Mn2ZrSn (Fm-3m), double counting: fixed, kelvin: 600 | PBEsol+DMFT at 600 K with a fixed double counting | magnetic-ion share of the DMFT DOS at the gap edge where that share is smaller (0 if gapless or if a wide band sets the gap): 0.0 %
orthorhombic TcMn₂B₄ (Immm, No. 71) | DFT-r2SCAN | cell volume per atom: 8.5 Å^3/atom